{"formula": "Be2Sn2As3P", "sg": "C2", "xc": "TASK", "calculated difference between the minimum direct gap and the fundamental gap with the TASK functional [eV]": 0.23}
{"formula": "Pt2S6Si", "sg": "P-31m", "xc": "TASK", "calculated difference between the minimum direct gap and the fundamental gap with the TASK functional [eV]": 0.04}